Simulation summary

Crystal; Symmetry; Case; Method; Result
SnS2 (tin disulfide); No. 166; Al at the Sn position (Al_Sn), Wyckoff position 6c at (0, 0, 0.44), growth conditions giving the defect its lowest formation energy; r2SCAN+rVV10 with HSE06 band edges; midgap formation energy 0.83 eV
MgNi4O5(O2)2; P2/c; (010) surface, ending in 2 O over 2 O and Mg; DFT (r2SCAN); O surface-atom displacement along the outward normal, referenced to the slab center 0.05 Å